At the r²SCAN level, BiFe₂LaO₆ (space group R3) shows a net moment per formula unit of 0.00 μB.
According to r2SCAN+rVV10, Ba2ZnN2 (space group Ibam) has a net magnetic moment of 0.00 μB/formula unit.
At the r2SCAN+rVV10 level, AuBaBi (space group F4̄3m) shows a total magnetic moment of 0.00 μB per formula unit.
According to GGA-PBEsol, CaSbTe₂ (space group P4/mmm) has a total moment μ_tot of 0.00 μB per formula unit.
At the r²SCAN level, Ni3Ga2Sn (space group P-6m2) shows a net magnetic moment of 0.00 μB per formula unit.
According to r²SCAN, AlErO₃ (space group R3̄c) (remark: another spin order may be lower) has a total magnetic moment of 3.0 μB per formula unit.
According to rev-vdW-DF2, Sb₃Se₆Si (space group R3) has a total magnetic moment of 0.00 μB per formula unit.
At the r2SCAN+rVV10 level, Ba₂Sb (space group Pnma) shows a net moment m per formula unit of 0.98 μ_B.
At the r²SCAN level, CsCl-type MnHg (space group Pm-3m) shows a total magnetic moment of 0.00 μB per formula unit.
According to r²SCAN, La₄Ni₇Ru₅Sr₂ (space group C2/m) has a magnetic moment of 0.00 μB per formula unit.
At the r²SCAN level, La₂Mn₂O₂S₃ (space group I4̄m2) shows a magnetic moment of 0.00 μB/formula unit.
At the r²SCAN level, AuCaSb (space group P6₃mc) shows a total magnetic moment of 0.00 μB per formula unit.
According to r²SCAN, Pd₄Si (space group Cmmm) has a total spin moment per formula unit of 0.00 μB.
According to r²SCAN, Fe₂Pt (space group P6₃/mmc) has a magnetic moment per formula unit of 5.92 μB.
At the r²SCAN level, Cl₂Pb (space group P4/nmm) shows a magnetic moment of 0.00 μB/formula unit.
According to r²SCAN, KZr2O2N (space group P63mc) has a total spin moment of 0.00 μB per formula unit.
At the r2SCANh level, O₁₆RuTi₇ (space group Immm) shows a magnetic moment of 0.00 μB/formula unit.
At the r²SCAN level, CaLa₃ (space group R3̄m) shows a magnetic moment of 0.00 μB/formula unit.
According to r²SCAN, Hf₂OsV₃ (space group R3̄m) has a total moment μ_tot of 0.00 μB per formula unit.
According to r²SCAN, LiNi₅ (space group R32) (remark: another spin order may be lower) has a magnetic moment of 3.12 μB/formula unit.
According to HSE06, Hf₅O₄₈Sb₂Ti₁₇ (space group P1) has a total spin moment per formula unit of 0.00 μB.
According to r²SCAN, C₂CrFeLa (space group I4̄m2) has a net magnetic moment of 2.72 μB per formula unit.
According to vdW-DF-cx, Fe9Ga2Ge (space group I4/mmm) (remark: another spin order may be lower) has a total spin moment per formula unit of 17.84 μB.
At the r2SCAN+rVV10 level, SbSe₆Zr₂ (space group P3̄1m) shows a total magnetic moment of 0.00 μB per formula unit.
At the r²SCAN level, Pd₃Si₃Zr (space group Cmcm) shows a total spin moment per formula unit of 0.00 μB.
According to r2SCAN+rVV10, Br₆EuRb₄ (space group R3̄c) has a net magnetic moment of 7.00 μB/formula unit.
At the PBEsol+SOC level, Ge₂MnNiY (space group I4̄m2) shows a net moment m per formula unit of 3.04 μ_B.
According to r²SCAN, CaF₆Th (space group P6̄m2) has a net magnetic moment of 0.00 μB per formula unit.
According to r2SCANh, AcO₄RbSn (space group I4mm) has a net moment m per formula unit of 0.00 μ_B.
According to r2SCAN+rVV10, Ag₂S₄W (space group I4̄2m) has a net magnetic moment of 0.00 μB per formula unit.
According to r²SCAN, Al₂BeC₂ (space group R3m) has a total magnetic moment of 0.00 μB/formula unit.
According to PBEsol+SOC, Mn₂Sc (space group Fd3̄m) (remark: doubtful) has a magnetic moment per formula unit of 0.34 μB.